With r2SCAN+rVV10, we obtain for C<sub>14</sub>H<sub>10</sub>HgN<sub>6</sub>S<sub>2</sub> (space group C2/c, #15) a max. phonon frequency of 3221 1/cm, a ⟨ω<sub>ph</sub>⟩ of 991 1/cm, a first-moment Debye temperature of 1901 K, a largest phonon band gap of 921 1/cm, a zero-point energy of 184.3 meV per atom and a specific heat capacity at constant volume c<sub>V</sub> (T = 298 K) of 0.682 kJ/(kg K).
With r2SCAN+rVV10, we obtain for F<sub>4</sub>O<sub>2</sub>Rh (space group P-1, #2) (remark: may be too low, without LO-TO splitting) a max. phonon frequency of 1599 1/cm.
Calculations on ThCr2Si2-type Co<sub>2</sub>Si<sub>2</sub>Sr with r2SCAN meta-GGA yield a max. phonon frequency of 401 1/cm, a ⟨ω<sub>ph</sub>⟩ of 247 1/cm, a first-moment Debye temperature of 473 K, a largest phonon band gap of 71 1/cm, a zero-point energy of 45.9 meV per atom and a specific heat capacity at constant volume c<sub>V</sub> (T = 298 K) of 0.417 kJ/(kg K).
Calculations on orthorhombic FeLuO<sub>3</sub> (space group Pnma, #62) with r2SCAN+U yield a max. phonon frequency of 652 1/cm, a ⟨ω<sub>ph</sub>⟩ of 332 1/cm, a first-moment Debye temperature of 637 K, a largest phonon band gap of 9 1/cm, a zero-point energy of 61.7 meV per atom and a specific heat capacity at constant volume c<sub>V</sub> (T = 298 K) of 0.353 kJ/(kg K).
Calculations on CSiV<sub>3</sub> (space group Cmcm, #63) with r2SCAN meta-GGA yield a max. phonon frequency of 726 1/cm, a ⟨ω<sub>ph</sub>⟩ of 355 1/cm, a first-moment Debye temperature of 681 K, a largest phonon band gap of 151 1/cm, a zero-point energy of 66.0 meV per atom and a specific heat capacity at constant volume c<sub>V</sub> (T = 298 K) of 0.501 kJ/(kg K).
Calculations on AlLaO<sub>3</sub> (space group Cmcm, #63) with r2SCAN meta-GGA yield a max. phonon frequency of 909 1/cm, a ⟨ω<sub>ph</sub>⟩ of 384 1/cm, a first-moment Debye temperature of 737 K, a largest phonon band gap of 45 1/cm, a zero-point energy of 71.4 meV per atom and a specific heat capacity at constant volume c<sub>V</sub> (T = 298 K) of 0.431 kJ/(kg K).
Calculations on Cd2Br3F (space group C2/m) with r2SCAN+rVV10 yield a max. phonon frequency of 337 1/cm, a maximum ω<sub>LO</sub>(Γ) of 337 1/cm, a ⟨ω<sub>ph</sub>⟩ of 130 1/cm, a first-moment Debye temperature of 250 K, a largest phonon band gap of 30 1/cm and a zero-point energy of 24.2 meV per atom.
Calculations on C<sub>6</sub>H<sub>4</sub>Cl<sub>2</sub>CuN<sub>2</sub>S (space group P2<sub>1</sub>/m, #11) with r2SCAN+rVV10 yield a max. phonon frequency of 3233 1/cm, a ⟨ω<sub>ph</sub>⟩ of 876 1/cm, a first-moment Debye temperature of 1680 K, a largest phonon band gap of 1545 1/cm, a zero-point energy of 162.9 meV per atom and a specific heat capacity at constant volume c<sub>V</sub> (T = 298 K) of 0.720 kJ/(kg K).
Calculations on AlCuGeSe<sub>4</sub> (space group I-4, #82) with r2SCAN meta-GGA yield a max. phonon frequency of 375 1/cm, a maximum ω<sub>LO</sub>(Γ) of 374 1/cm, a ⟨ω<sub>ph</sub>⟩ of 175 1/cm, a first-moment Debye temperature of 335 K, a largest phonon band gap of 48 1/cm and a zero-point energy of 32.5 meV per atom.
With r2SCAN meta-GGA, we obtain for GaNiS<sub>2</sub> (space group I2<sub>1</sub>2<sub>1</sub>2<sub>1</sub>, #24) (remark: may be too low, without LO-TO splitting) a max. phonon frequency of 374 1/cm.
With r2SCAN meta-GGA, we obtain for Li<sub>10</sub>O<sub>10</sub>PbSi<sub>2</sub> (space group C2/m, #12) a max. phonon frequency of 1015 1/cm, a maximum ω<sub>LO</sub>(Γ) of 1015 1/cm, a ⟨ω<sub>ph</sub>⟩ of 433 1/cm, a first-moment Debye temperature of 831 K, a largest phonon band gap of 139 1/cm and a zero-point energy of 80.5 meV per atom.
Calculations on CdS2O3·2H2O (space group P21/c) with r2SCAN+rVV10 yield a max. phonon frequency of 3647 1/cm, a maximum ω<sub>LO</sub>(Γ) of 3647 1/cm, a ⟨ω<sub>ph</sub>⟩ of 829 1/cm, a first-moment Debye temperature of 1591 K, a largest phonon band gap of 1796 1/cm and a zero-point energy of 154.2 meV per atom.
With r2SCAN meta-GGA, we obtain for IrO<sub>6</sub>ScSr (space group P312, #149) (remark: may be too low, without LO-TO splitting) a max. phonon frequency of 735 1/cm.
Calculations on Na<sub>2</sub>S<sub>5</sub>Si<sub>2</sub> (space group Cmcm, #63) with r2SCAN meta-GGA yield a max. phonon frequency of 631 1/cm, a ⟨ω<sub>ph</sub>⟩ of 250 1/cm, a first-moment Debye temperature of 479 K, a largest phonon band gap of 99 1/cm, a zero-point energy of 46.4 meV per atom and a specific heat capacity at constant volume c<sub>V</sub> (T = 298 K) of 0.733 kJ/(kg K).
With r2SCAN meta-GGA, we obtain for MnRhS<sub>4</sub>Ti (space group Cm, #8) a max. phonon frequency of 407 1/cm, a ⟨ω<sub>ph</sub>⟩ of 217 1/cm, a first-moment Debye temperature of 417 K, a largest phonon band gap of 21 1/cm, a zero-point energy of 40.4 meV per atom and a specific heat capacity at constant volume c<sub>V</sub> (T = 298 K) of 0.472 kJ/(kg K).
Calculations on Cu3NbSeS3 (space group R3m) with r2SCAN meta-GGA yield a max. phonon frequency of 437 1/cm, a maximum ω<sub>LO</sub>(Γ) of 437 1/cm, a ⟨ω<sub>ph</sub>⟩ of 199 1/cm, a first-moment Debye temperature of 382 K, a largest phonon band gap of 101 1/cm and a zero-point energy of 37.0 meV per atom.
Calculations on Ag<sub>2</sub>CaO<sub>12</sub>V<sub>4</sub> (space group P4/nbm, #125) with r2SCAN meta-GGA yield a max. phonon frequency of 974 1/cm, a maximum ω<sub>LO</sub>(Γ) of 963 1/cm, a ⟨ω<sub>ph</sub>⟩ of 369 1/cm, a first-moment Debye temperature of 709 K, a largest phonon band gap of 119 1/cm and a zero-point energy of 68.7 meV per atom.
Calculations on N<sub>3</sub>ScTi<sub>2</sub> (space group Immm, #71) with r2SCAN meta-GGA yield a max. phonon frequency of 654 1/cm, a ⟨ω<sub>ph</sub>⟩ of 394 1/cm, a first-moment Debye temperature of 757 K, a largest phonon band gap of 28 1/cm, a zero-point energy of 73.3 meV per atom and a specific heat capacity at constant volume c<sub>V</sub> (T = 298 K) of 0.602 kJ/(kg K).
Calculations on CrGaMoO<sub>6</sub> (space group P4<sub>2</sub>nm, #102) with r2SCAN+U yield a max. phonon frequency of 824 1/cm, a ⟨ω<sub>ph</sub>⟩ of 397 1/cm, a first-moment Debye temperature of 761 K, a largest phonon band gap of 31 1/cm, a zero-point energy of 73.8 meV per atom and a specific heat capacity at constant volume c<sub>V</sub> (T = 298 K) of 0.523 kJ/(kg K).
Calculations on AgMoO<sub>5</sub>Pd (space group C2/c, #15) with r2SCAN meta-GGA (remark: has imaginary modes; may be too low, without LO-TO splitting) yield a max. phonon frequency of 910 1/cm.
Calculations on BaLa<sub>2</sub>MnS<sub>5</sub> (space group I4/mcm, #140) with r2SCAN meta-GGA yield a max. phonon frequency of 396 1/cm, a maximum ω<sub>LO</sub>(Γ) of 395 1/cm, a ⟨ω<sub>ph</sub>⟩ of 165 1/cm, a first-moment Debye temperature of 316 K, a largest phonon band gap of 75 1/cm and a zero-point energy of 30.6 meV per atom.
With r2SCAN meta-GGA, we obtain for AsBiO<sub>4</sub> (space group I4<sub>1</sub>/a, #88) a max. phonon frequency of 861 1/cm, a maximum ω<sub>LO</sub>(Γ) of 861 1/cm, a ⟨ω<sub>ph</sub>⟩ of 359 1/cm, a first-moment Debye temperature of 688 K, a largest phonon band gap of 211 1/cm and a zero-point energy of 66.7 meV per atom.
With r2SCAN+rVV10, we obtain for BiCaCu (space group P6<sub>3</sub>/mmc, #194) (remark: has imaginary modes; may be too low, without LO-TO splitting) a max. phonon frequency of 217 1/cm.
With r2SCAN meta-GGA, we obtain for Pd2In2O7 (space group Fd-3m) a max. phonon frequency of 738 1/cm, a ⟨ω<sub>ph</sub>⟩ of 385 1/cm, a first-moment Debye temperature of 739 K, a largest phonon band gap of 65 1/cm, a zero-point energy of 71.6 meV per atom and a specific heat capacity at constant volume c<sub>V</sub> (T = 298 K) of 0.365 kJ/(kg K).